First-principles data

Task: estimate the SevenNet-0 (machine-learned potential) result for monoclinic PbGe2Te3 (Cm, #8).
Answer: unit cell volume (12 atoms) 371.8 Å³ and volume per atom 30.98 Å³

Q: What does GGA-PBE give for monoclinic Ni3CoB2 (C2, #5)?
A: The unit cell volume (24 atoms) is 209.5 Å³.

Task: estimate the PET-MAD-S 1.6+D3(BJ) (machine-learned potential) result for N2S3Cl2 (P21) (remark: doubtful: it relaxed to a cell whose proportions differ from the given one's by over 8%).
Answer: unit cell volume 297.7 Å³ and number of formula units Z 2

Task: estimate the r2SCAN meta-GGA result for rhombohedral Pb3Pd9Na8 (R-3m, #166).
Answer: unit cell volume (hexagonal axes) 1205 Å³ and number of formula units Z 3

Q: What does HSE06 hybrid DFT give for monoclinic SnPb4Te5 (C2/m, #12)?
A: The unit cell volume is 682.0 Å³ and the number of atoms in the cell is 20.

Task: estimate the PET-OMat-S (machine-learned potential) result for monoclinic MnCaF6 (C2/m, #12).
Answer: unit cell volume 262.8 Å³ and number of atoms in the cell 16

Task: estimate the r2SCAN meta-GGA result for trigonal In2BeMgTe5 (P3m1, #156).
Answer: unit cell volume 290.5 Å³, number of atoms in the cell 9 and volume per atom 32.28 Å³

Q: What does GGA-PBE give for trigonal GaIn2AsSb2 (P3m1, #156)?
A: The unit cell volume is 192.2 Å³, the number of atoms in the cell is 6 and the volume per atom is 32.03 Å³.